Calculated properties

We ran vdW-DF3-opt2 on cubic CaGeS2 in Fd-3m and found that its bulk modulus B0 is 64 GPa. We ran DFT-r2SCAN on monoclinic ordered Ba0.5Sr1.5Ag in C2/m and found that its bulk modulus B0 is 17 GPa.